{"compound": "rubidium potassium tin antimonide (RbK2SnSb3)", "space_group": "Cm, monoclinic", "method": "SevenNet-l3i5 (machine-learned potential)", "volume of the conventional unit cell [Å³]": 572.2, "number of formula units Z": 2, "volume per atom [Å³]": 40.87}
{"compound": "zincblende gallium(III) antimonide", "method": "r²SCAN+D3(BJ)", "volume of the conventional unit cell (Z = 4) [Å³]": 227.3}
{"compound": "hafnium tantalum molybdenum carbide (HfTa2MoC4)", "space_group": "Pmm2, orthorhombic", "method": "PBEsol", "volume of the conventional unit cell [Å³]": 88.28, "number of atoms in the cell": 8}
{"compound": "MgZn4Se5", "space_group": "R3m", "method": "PBEsol", "volume of the conventional unit cell (hexagonal axes) [Å³]": 694.4, "number of atoms in the cell": 30}
{"compound": "Cs2Rb2Au2AsP", "space_group": "Pm", "method": "PET-MAD-S 1.6 (machine-learned potential)", "volume of the conventional unit cell [Å³]": 274.4, "number of atoms in the cell": 8}
{"compound": "yttrium magnesium platinum antimonide (Y3MgPt4Sb4)", "space_group": "P-43m, cubic", "method": "PBEsol", "volume of the conventional unit cell [Å³]": 272.3, "number of formula units Z": 1}
{"compound": "CdPt5P", "space_group": "P4/mmm", "method": "r²SCAN", "volume of the conventional unit cell [Å³]": 109.9, "number of atoms in the cell": 7}
{"compound": "Cl9I5Mo2Zr2", "space_group": "P1, triclinic", "method": "r²SCAN+U", "volume of the conventional unit cell (18 atoms) [Å³]": 639.0}